Computed values

Compound & Space group & Case & Theory & Remark & Result \\
\hline
Sc$_{6}$RuGa$_{5}$ & Cmmm, #65 & - & r2SCAN meta-GGA & - & energy of formation -0.68 eV/atom \\
In$_{0.3125}$Ga$_{0.6875}$As$_{0.6875}$P$_{0.3125}$/In$_{0.4375}$Al$_{0.5625}$P interface on a (001) GaAs substrate & - & - & HSE06 + SOC & - & electron barrier from the first layer into the second 0.172 eV; hole barrier from the first layer into the second 0.760 eV; calculated first layer's gap 1.24 eV; calculated second layer's gap 2.18 eV \\
Ca2Pt2Zn & Immm & - & r2SCAN meta-GGA & - & elastic constant (C11) 152 GPa; elastic constant (C12) 84.5 GPa; elastic constant (C13) 50.5 GPa; elastic constant (C22) 178 GPa; elastic constant (C23) 44.7 GPa; elastic constant (C33) 120 GPa \\
TbHoCl$_{3}$ & C2/m, #12 & - & r²SCAN+rVV10 & - & volume 25.2 Å³/atom \\
InB$_{3}$N$_{3}$As & R3m, #160 & - & r2SCAN meta-GGA & - & calculated band gap 0.00 eV \\
Sn3PbS8 & R-3 & - & DFT (PBEsol) & doubtful: the cell and its end members may not have kept one structure & energy of mixing from PbS2 and SnS2 in the Pa-3 structure -0.959 meV/atom \\
AsP5 & Cm & - & r²SCAN+rVV10 and r²SCAN & - & strongest infrared line 325 cm-1; strongest infrared line's intensity 41.6 km/mol; total infrared intensity 100 km/mol; highest polar longitudinal frequency 479 cm-1 \\
Zn$_{4}$TeSe$_{2}$S & I$\bar{4}$2m, #121 & - & r2SCAN meta-GGA & - & elastic constant (C11) 88.6 GPa; elastic constant (C12) 50.9 GPa; elastic constant (C13) 51.4 GPa; elastic constant (C33) 88.4 GPa; elastic constant (C44) 41.6 GPa; elastic constant (C66) 40.5 GPa \\
NbWMoSe6 & P3m1 & - & GFN1-xTB (tight binding) & doubtful: it relaxed to a cell whose proportions differ from the given one's by over 8% & density of states within about 0.2 eV of the Fermi level 0.532 states/eV per atom; shear modulus (Hill average) 28.25 GPa; Young's modulus (Hill average) 72.39 GPa; elastic constant C11 134.7 GPa; elastic constant C12 31.05 GPa; elastic constant C13 19.08 GPa \\
Cu$_{3}$PSe$_{4}$ & I$\bar{4}$2m, #121 & bromine dopant on a selenium site & r²SCAN with HSE06 band edges & further charges may be stable & unpaired electrons (charge 0) 1; unpaired electrons (charge -1) 0.00 \\
NpS(001) surface & Fm$\bar{3}$m, #225 & 5.4 Å film & DFT (PBEsol) & - & mean distance to the nearest neighbour 2.725 Å; distance between the film's outermost nuclei 3.130 Å; shortest distance between two atoms 2.725 Å \\
Ga2AlAsS3 & Cm & - & the RPA on formation and cohesion (on r²SCAN's orbitals) & - & formation energy by the RPA -0.85 eV per atom; cohesive energy by the RPA 3.66 eV per atom \\
Zr$_{2}$Nb$_{2}$CN$_{3}$ & P4mm, #99 & - & r²SCAN+rVV10 & - & energy of formation -1.48 eV/atom \\
P-3m1 PtS2(0001) on Pnma TaVO5(010) & - & - & r²SCAN+rVV10 & - & work of separation 0.220 J/m²; shortest distance across 2.86 Å; interface dipole -0.385 eV \\
Sr2NiZnGa2 & Ibam & - & r2SCAN meta-GGA & - & states at the Fermi level 0.63 per eV per atom \\
MgAlGe & Pnma, #62 & - & r2SCAN meta-GGA & - & volume 18.3 Å³/atom \\